r2SCAN+rVV10 with HSE06 band edges run on SiS2 (space group P21/c) finished: depth of the n-type pinning level below EC = -0.39 eV
r2SCAN with HSE06 band edges run on MoLiRbO4 (space group Cc) (remark: only lower bounds) finished: depth of the n-type pinning level below EC = 0.55 eV
r2SCAN with HSE06 band edges run on CaZn(CO3)2 (space group R-3) (remark: only lower bounds) finished: depth of the n-type pinning level below EC = 2.01 eV
r2SCAN+rVV10 with HSE06 band edges run on PbIBr (space group Pnma) finished: depth of the n-type pinning level below EC = 0.84 eV